Calculated properties

r²SCAN gives AlB2-type CaSi2 a net moment of 0.00 μB/formula unit.
r²SCAN predicts that BaMgMo3O8 in P6_3mc has a total spin moment per formula unit of 0.00 μB.